crystal  symmetry  method  result
NbSiC2  #160  SevenNet-l3i5 (machine-learned potential)  unit-cell volume (hexagonal axes, 12 atoms) 148.8 Å³
Zr3HfSi2N8  #6  GGA-PBE  unit-cell volume (14 atoms) 204.4 Å³
RuFeP4  P2/m  r2SCAN+rVV10  unit cell volume (6 atoms) 81.21 Å³
AuSr8Sb5  #82  r2SCAN+rVV10  unit cell volume (Z = 2) 973.8 Å³
In2TeS4  I4/m  HSE06+D3  volume of the unit cell (14 atoms) 339.6 Å³
Co3Mg2Li3O8  #166  r2SCAN+rVV10  volume of the conventional unit cell (hexagonal axes, 48 atoms) 394.6 Å³
Ru2NiCuLa2Ge4  #21  SevenNet-0 (machine-learned potential)  cell volume (Z = 2) 373.3 Å³; volume per atom 18.67 Å³
CaLu2Ni2In7  R-3m  GGA-PBE  conventional cell volume (hexagonal axes) 827.3 Å³; number of atoms in the cell 36
Ag12In3Au  Fmm2  PET-MAD-S 1.6 (machine-learned potential)  unit cell volume (Z = 4) 1158 Å³; volume per atom 18.09 Å³
SnCd2S4  #121  GGA-PBEsol  unit cell volume 360.8 Å³; number of formula units Z 2; volume per atom 25.77 Å³
Li2TlRhO4  P2/m  GGA-PBEsol  cell volume (8 atoms) 85.66 Å³
InGa3As4  P3m1  GGA-PBEsol  cell volume 192.3 Å³; number of formula units Z 1
CsCl-type TiRu  -  r2SCAN meta-GGA  conventional cell volume (Z = 1) 28.84 Å³
strontium yttrium oxide  #62  r2SCAN meta-GGA  volume of the unit cell (Z = 4) 409.4 Å³
C13H8AgF3N4O3S2  #2  r2SCAN+rVV10  conventional cell volume (68 atoms) 749.4 Å³
InPtBa4  #11  r2SCAN meta-GGA  volume of the conventional unit cell 494.0 Å³; number of atoms in the cell 12; volume per atom 41.17 Å³